First-principles data

Compound	Functional	Remark	Harmonic heat capacity (100 K) [J/(g K)]	Harmonic heat capacity (150 K) [J/(g K)]	Harmonic heat capacity (200 K) [J/(g K)]	Harmonic heat capacity (250 K) [J/(g K)]	Harmonic heat capacity (300 K) [J/(g K)]	Harmonic heat capacity (400 K) [J/(g K)]
a-TiO2–GeO2–Al2O3 (53.6 mol% TiO2, 37.2 mol% GeO2, 9.3 mol% Al2O3)	r²SCAN+rVV10	a learned potential made the glass	0.226	0.358	0.465	0.548	0.612	0.699